Computed values

Formula & Space group & Functional & Result \\
\hline
TiNbCo4Al2 & Pmm2, #25 & PBEsol & cell volume (8 atoms) 100.4 Å³ \\
LiGaO2 & Pna21 & rev-vdW-DF2 & cell volume 175.2 Å³; number of formula units Z 4 \\
LuYIr8B8 & P-4m2, #115 & r²SCAN & cell volume 213.7 Å³; number of atoms in the cell 18 \\
VNi2Si & P2_1/m, #11 & PBEsol & cell volume 90.76 Å³; number of atoms in the cell 8 \\